Crystal, Symmetry, Functional, Average electron effective mass [m_e]
BaSn2IF5, Pmma, DFT-r2SCAN, 0.51